DFT results

Task: estimate the r2SCAN result for ScZrInN (P-3m1).
Answer: enthalpy of formation -1.28 eV atom⁻¹

Task: estimate the r2SCAN result for KMg$_{4}$Ge$_{2}$Sb (P4/mmm).
Answer: enthalpy of formation -0.36 eV atom⁻¹

Q: What does r2SCAN give for La$_{2}$MoO$_{6}$ (I4$_{1}$/acd)?
A: The enthalpy of formation is -3.18 eV atom⁻¹.

Task: estimate the r²SCAN+rVV10 result for LaSeBr (Pnma).
Answer: enthalpy of formation -2.30 eV atom⁻¹

Task: estimate the r2SCAN result for ZrSe$_{2}$ (Fd-3m).
Answer: enthalpy of formation -1.57 eV atom⁻¹

Task: estimate the r2SCAN result for Li$_{10}$Zn$_{4}$O$_{9}$ (P4$_{2}$/nmc).
Answer: enthalpy of formation -1.88 eV atom⁻¹

Q: What does r2SCAN give for Lu$_{5}$YNiCu$_{3}$ (P4mm)?
A: The enthalpy of formation is -0.22 eV atom⁻¹.

Task: estimate the r2SCAN result for Hf$_{3}$TiBN$_{3}$ (Pm-3m).
Answer: enthalpy of formation -1.60 eV atom⁻¹

Q: What does HSE06 give for double perovskite Cs2AgInF6 (Fm-3m)?
A: The enthalpy of formation is -2.50 eV atom⁻¹.

Task: estimate the r²SCAN+U result for LiMnGaF$_{7}$ (P-1).
Answer: enthalpy of formation -2.91 eV atom⁻¹

Q: What does PET-OMat-S (machine-learned potential) give for In3AlN4 (R-3m)?
A: The enthalpy of formation is -0.02 eV atom⁻¹.

Task: estimate the HSE06 result for Pd$_{2}$OCl$_{2}$ (I4$_{1}$/amd).
Answer: enthalpy of formation -0.62 eV atom⁻¹

Q: What does r²SCAN+rVV10 give for LiCrO$_{2}$ (R3m)?
A: The enthalpy of formation is -2.44 eV atom⁻¹.

Q: What does r2SCAN give for K$_{2}$Ag$_{3}$BH$_{4}$ (P3)?
A: The enthalpy of formation is -0.23 eV atom⁻¹.

Task: estimate the r2SCAN result for Mg$_{3}$CdTa$_{2}$O$_{9}$ (P3c1).
Answer: enthalpy of formation -2.86 eV atom⁻¹

Q: What does r2SCAN give for GdHfTeI$_{5}$ (P2/m)?
A: The enthalpy of formation is -1.25 eV atom⁻¹.

Task: estimate the PET-OMat-S (machine-learned potential) result for ordered Sc$_{0.6}$In$_{0.2}$Al$_{0.2}$N (R3m).
Answer: enthalpy of formation -1.31 eV atom⁻¹

Q: What does r2SCAN give for CaYAgS3 (P-3m1)?
A: The enthalpy of formation is -1.77 eV atom⁻¹.

Task: estimate the r²SCAN+rVV10 result for KTcBr$_{5}$ (C2/m).
Answer: enthalpy of formation -0.91 eV atom⁻¹

Q: What does optB88-vdW give for chalcopyrite LiGaTe$_{2}$ (I-42d) (remark: doubtful: it includes the strain energy of another functional's geometry)?
A: The enthalpy of formation is -0.71 eV atom⁻¹.

Task: estimate the r²SCAN+U result for MgNiF5 (P-1).
Answer: enthalpy of formation -2.65 eV atom⁻¹

Q: What does r2SCAN give for BaY$_{2}$NiO$_{5}$ (P4/mbm)?
A: The enthalpy of formation is -3.07 eV atom⁻¹.

Q: What does r2SCAN give for ReAlGe (I4mm)?
A: The enthalpy of formation is -0.26 eV atom⁻¹.

Q: What does r2SCAN give for MgGa$_{2}$GeO$_{6}$ (R3)?
A: The enthalpy of formation is -2.19 eV atom⁻¹.

Task: estimate the r2SCAN result for Os$_{2}$TiGe (Fm-3m).
Answer: enthalpy of formation -0.43 eV atom⁻¹

When BaCeO3 (Pnma) is measured, the formation enthalpy is -1686.5 kJ/mol (298.15 K, calorimetry).
Q: What does r2SCAN give for BaCeO$_{3}$ (R-3)?
A: The enthalpy of formation is -3.36 eV atom⁻¹.

Q: What does r2SCAN give for Y2Ti3O9 (Pna21)?
A: The enthalpy of formation is -3.56 eV atom⁻¹.

Q: What does r²SCAN+rVV10 give for TiCuSb (F-43m)?
A: The enthalpy of formation is -0.13 eV atom⁻¹.

Q: What does r2SCAN give for CsYZnTe$_{3}$ (Cmcm)?
A: The enthalpy of formation is -1.32 eV atom⁻¹.

Task: estimate the PBE result for Ru2OsRh2Ir3 (Cmmm).
Answer: enthalpy of formation 0.01 eV atom⁻¹

Task: estimate the r²SCAN+rVV10 result for RbBa2BiO (P4/mmm).
Answer: enthalpy of formation -1.65 eV atom⁻¹

Q: What does r2SCAN give for Rb$_{3}$Bi$_{3}$O$_{8}$ (P-3m1)?
A: The enthalpy of formation is -1.21 eV atom⁻¹.